compound  experiment  theory  remark  result
GaSb/In₀.₀₆₂₅Ga₀.₉₃₇₅As₀.₁₂₅Sb₀.₈₇₅ heterojunction on a (110) GaSb substrate  -  HSE06+SOC  -  barrier height for electrons going from GaSb to In₀.₀₆₂₅Ga₀.₉₃₇₅As₀.₁₂₅Sb₀.₈₇₅ -0.237 eV; barrier height for holes going from GaSb to In₀.₀₆₂₅Ga₀.₉₃₇₅As₀.₁₂₅Sb₀.₈₇₅ 0.0205 eV; calculated Eg(GaSb) 0.593 eV; calculated Eg(In₀.₀₆₂₅Ga₀.₉₃₇₅As₀.₁₂₅Sb₀.₈₇₅) 0.377 eV
β-Al0.75Ga1.25O3/β-Ga2O3 on β-Ga2O3(001)  -  a dielectric-dependent hybrid+SOC  -  barrier height for electrons going from β-Al₀.₇₅Ga₁.₂₅O₃ to β-Ga₂O₃ -0.633 eV; calculated Eg(β-Al₀.₇₅Ga₁.₂₅O₃) 5.714 eV; calculated Eg(β-Ga₂O₃) 5.041 eV
In₀.₆₂₅Ga₀.₃₇₅As/In₀.₅₆₂₅Al₀.₄₃₇₅As heterojunction on a (001) InP substrate  -  HSE06+SOC  -  barrier height for electrons going from In₀.₆₂₅Ga₀.₃₇₅As to In₀.₅₆₂₅Al₀.₄₃₇₅As 0.512 eV; barrier height for holes going from In₀.₆₂₅Ga₀.₃₇₅As to In₀.₅₆₂₅Al₀.₄₃₇₅As 0.246 eV; calculated Eg(In₀.₆₂₅Ga₀.₃₇₅As) 0.536 eV; calculated Eg(In₀.₅₆₂₅Al₀.₄₃₇₅As) 1.29 eV
Al₀.₅Ga₀.₅Sb/In₀.₁₈₇₅Al₀.₈₁₂₅Sb heterojunction on a (001) In₀.₃₇₅Ga₀.₆₂₅Sb substrate  -  HSE06+SOC  -  barrier height for electrons going from Al₀.₅Ga₀.₅Sb to In₀.₁₈₇₅Al₀.₈₁₂₅Sb 0.252 eV; barrier height for holes going from Al₀.₅Ga₀.₅Sb to In₀.₁₈₇₅Al₀.₈₁₂₅Sb 0.214 eV; calculated Eg(Al₀.₅Ga₀.₅Sb) 0.957 eV; calculated Eg(In₀.₁₈₇₅Al₀.₈₁₂₅Sb) 1.424 eV
YGaO₃/NaTaO₃ heterojunction on a (001) SrTiO₃ substrate  -  a dielectric-dependent hybrid+SOC  this method failed a lab check: barrier for electrons  barrier height for electrons going from YGaO₃ to NaTaO₃ -1.732 eV
CaHf₀.₇₅Ti₀.₂₅O₃/BiSc₀.₅In₀.₅O₃ heterojunction on a (001) CaHf₀.₇₅Ti₀.₂₅O₃ substrate  -  a dielectric-dependent hybrid+SOC  this method failed a lab check: barrier for electrons  barrier height for electrons going from CaHf₀.₇₅Ti₀.₂₅O₃ to BiSc₀.₅In₀.₅O₃ -0.209 eV
In₀.₇₅Al₀.₂₅As₀.₆₂₅P₀.₃₇₅/In₀.₉₃₇₅Ga₀.₀₆₂₅P heterojunction on a (001) InP substrate  -  HSE06+SOC  -  barrier height for electrons going from In₀.₇₅Al₀.₂₅As₀.₆₂₅P₀.₃₇₅ to In₀.₉₃₇₅Ga₀.₀₆₂₅P -0.043 eV; barrier height for holes going from In₀.₇₅Al₀.₂₅As₀.₆₂₅P₀.₃₇₅ to In₀.₉₃₇₅Ga₀.₀₆₂₅P 0.173 eV; calculated Eg(In₀.₇₅Al₀.₂₅As₀.₆₂₅P₀.₃₇₅) 1.234 eV; calculated Eg(In₀.₉₃₇₅Ga₀.₀₆₂₅P) 1.365 eV
Ge/CdS heterojunction on a (110) In₀.₃₁₂₅Ga₀.₆₈₇₅As substrate  the interface of Ge with CdS: conduction band offset 0 eV (in size, amorphous Ge on cleaved CdS, photoemission)  HSE06+SOC  this method failed a lab check: barrier for electrons  barrier height for electrons going from Ge to CdS -0.0835 eV
ZnS0.4375Se0.5625/ZnS0.625Te0.375 on GaAs(001)  -  HSE06+SOC  -  barrier height for electrons going from ZnS₀.₄₃₇₅Se₀.₅₆₂₅ to ZnS₀.₆₂₅Te₀.₃₇₅ 0.083 eV; barrier height for holes going from ZnS₀.₄₃₇₅Se₀.₅₆₂₅ to ZnS₀.₆₂₅Te₀.₃₇₅ -0.595 eV; calculated Eg(ZnS₀.₄₃₇₅Se₀.₅₆₂₅) 2.542 eV; calculated Eg(ZnS₀.₆₂₅Te₀.₃₇₅) 2.030 eV
Zn0.4375Cd0.5625Te/Zn0.4375Cd0.4375Mg0.125Te on Zn0.5Cd0.5Te(001)  -  HSE06+SOC  -  barrier height for electrons going from Zn₀.₄₃₇₅Cd₀.₅₆₂₅Te to Zn₀.₄₃₇₅Cd₀.₄₃₇₅Mg₀.₁₂₅Te 0.0969 eV; barrier height for holes going from Zn₀.₄₃₇₅Cd₀.₅₆₂₅Te to Zn₀.₄₃₇₅Cd₀.₄₃₇₅Mg₀.₁₂₅Te 0.0862 eV; calculated Eg(Zn₀.₄₃₇₅Cd₀.₅₆₂₅Te) 1.50 eV; calculated Eg(Zn₀.₄₃₇₅Cd₀.₄₃₇₅Mg₀.₁₂₅Te) 1.68 eV
Hg₀.₂₅Cd₀.₆₈₇₅Mg₀.₀₆₂₅Se₀.₄₃₇₅Te₀.₅₆₂₅/Zn₀.₄₃₇₅Cd₀.₅₆₂₅S₀.₅₆₂₅Se₀.₀₆₂₅Te₀.₃₇₅ heterojunction on a (001) GaSb substrate  -  HSE06+SOC  -  barrier height for electrons going from Hg₀.₂₅Cd₀.₆₈₇₅Mg₀.₀₆₂₅Se₀.₄₃₇₅Te₀.₅₆₂₅ to Zn₀.₄₃₇₅Cd₀.₅₆₂₅S₀.₅₆₂₅Se₀.₀₆₂₅Te₀.₃₇₅ 0.401 eV; barrier height for holes going from Hg₀.₂₅Cd₀.₆₈₇₅Mg₀.₀₆₂₅Se₀.₄₃₇₅Te₀.₅₆₂₅ to Zn₀.₄₃₇₅Cd₀.₅₆₂₅S₀.₅₆₂₅Se₀.₀₆₂₅Te₀.₃₇₅ 0.287 eV; calculated Eg(Hg₀.₂₅Cd₀.₆₈₇₅Mg₀.₀₆₂₅Se₀.₄₃₇₅Te₀.₅₆₂₅) 0.747 eV; calculated Eg(Zn₀.₄₃₇₅Cd₀.₅₆₂₅S₀.₅₆₂₅Se₀.₀₆₂₅Te₀.₃₇₅) 1.434 eV
Si0.5Ge0.375Sn0.125/Si0.03125Ge0.96875 on Ge(110)  -  HSE06+SOC  -  barrier height for electrons going from Si₀.₅Ge₀.₃₇₅Sn₀.₁₂₅ to Si₀.₀₃₁₂₅Ge₀.₉₆₈₇₅ 0.125 eV; barrier height for holes going from Si₀.₅Ge₀.₃₇₅Sn₀.₁₂₅ to Si₀.₀₃₁₂₅Ge₀.₉₆₈₇₅ -0.232 eV; calculated Eg(Si₀.₅Ge₀.₃₇₅Sn₀.₁₂₅) 0.831 eV; calculated Eg(Si₀.₀₃₁₂₅Ge₀.₉₆₈₇₅) 0.724 eV
GaAs/In₀.₀₆₂₅Al₀.₂₅Ga₀.₆₈₇₅As₀.₅P₀.₅ heterojunction on a (001) GaAs substrate  -  HSE06+SOC  -  barrier height for electrons going from GaAs to In₀.₀₆₂₅Al₀.₂₅Ga₀.₆₈₇₅As₀.₅P₀.₅ 0.270 eV; barrier height for holes going from GaAs to In₀.₀₆₂₅Al₀.₂₅Ga₀.₆₈₇₅As₀.₅P₀.₅ 0.315 eV; calculated Eg(GaAs) 1.304 eV; calculated Eg(In₀.₀₆₂₅Al₀.₂₅Ga₀.₆₈₇₅As₀.₅P₀.₅) 1.889 eV
GaAs₀.₉₃₇₅Sb₀.₀₆₂₅/In₀.₃₇₅Al₀.₂₅Ga₀.₃₇₅As heterojunction on a (001) In₀.₁₂₅Al₀.₈₇₅As substrate  -  HSE06+SOC  -  barrier height for electrons going from GaAs₀.₉₃₇₅Sb₀.₀₆₂₅ to In₀.₃₇₅Al₀.₂₅Ga₀.₃₇₅As 0.014 eV; barrier height for holes going from GaAs₀.₉₃₇₅Sb₀.₀₆₂₅ to In₀.₃₇₅Al₀.₂₅Ga₀.₃₇₅As 0.140 eV; calculated Eg(GaAs₀.₉₃₇₅Sb₀.₀₆₂₅) 1.021 eV; calculated Eg(In₀.₃₇₅Al₀.₂₅Ga₀.₃₇₅As) 1.175 eV
In₀.₀₆₂₅Ga₀.₉₃₇₅As/In₀.₁₈₇₅Ga₀.₈₁₂₅As₀.₆₂₅P₀.₃₇₅ heterojunction on a (001) AlAs substrate  -  HSE06+SOC  -  barrier height for electrons going from In₀.₀₆₂₅Ga₀.₉₃₇₅As to In₀.₁₈₇₅Ga₀.₈₁₂₅As₀.₆₂₅P₀.₃₇₅ 0.103 eV; barrier height for holes going from In₀.₀₆₂₅Ga₀.₉₃₇₅As to In₀.₁₈₇₅Ga₀.₈₁₂₅As₀.₆₂₅P₀.₃₇₅ 0.150 eV; calculated Eg(In₀.₀₆₂₅Ga₀.₉₃₇₅As) 1.181 eV; calculated Eg(In₀.₁₈₇₅Ga₀.₈₁₂₅As₀.₆₂₅P₀.₃₇₅) 1.434 eV
In₀.₃₁₂₅Al₀.₆₈₇₅As/AlAs₀.₇₅Sb₀.₂₅ heterojunction on a (001) In₀.₄₃₇₅Ga₀.₅₆₂₅As substrate  -  HSE06+SOC  -  barrier height for electrons going from In₀.₃₁₂₅Al₀.₆₈₇₅As to AlAs₀.₇₅Sb₀.₂₅ -0.089 eV; barrier height for holes going from In₀.₃₁₂₅Al₀.₆₈₇₅As to AlAs₀.₇₅Sb₀.₂₅ -0.152 eV; calculated Eg(In₀.₃₁₂₅Al₀.₆₈₇₅As) 1.798 eV; calculated Eg(AlAs₀.₇₅Sb₀.₂₅) 1.557 eV